BiK4Na2Sb [P-6m2]
functional: DFT-r2SCAN
unit cell volume: 307.2 Å³
number of formula units Z: 1